Simulation summary

When Al$_4$GaO$_{20}$Sb$_5$ (I4$_1$md, no. 109) is calculated with r²SCAN, the cell volume V (120 atoms) is 1238 Å³. When CdInSbS (R3m) is calculated with GGA-PBEsol, the cell volume V (hexagonal axes) is 357.0 Å³, the number of formula units Z is 3 and the volume per atom is 29.75 Å³. We ran rSCAN on CrFePtNi (Pmm2) and found that its cell volume V (Z = 1) is 51.35 Å³ and its volume per atom is 12.84 Å³. We ran LDA on RbNaH2 (Amm2) and found that its cell volume V is 440.4 Å³, its number of formula units Z is 6 and its volume per atom is 18.35 Å³. We ran r²SCAN on CGe$_2$PbSi$_2$ (Cm, no. 8) and found that its cell volume V is 234.7 Å³, its number of formula units Z is 2 and its volume per atom is 19.56 Å³. When ZrSnS$_4$ (zirconium tin sulfide) (I$\bar{4}$, no. 82) is calculated with AM05, the cell volume V (Z = 2) is 358.8 Å³ and the volume per atom is 29.90 Å³. We ran GGA-PBEsol on S$_8$SeTeY$_8$ (P$\bar{1}$, no. 2) and found that its cell volume V is 434.4 Å³ and its number of formula units Z is 1. We ran GGA-PBE on YGa$_3$N$_4$ (yttrium gallium nitride) (Pm, no. 6) and found that its cell volume V (Z = 1) is 106.5 Å³ and its volume per atom is 13.31 Å³.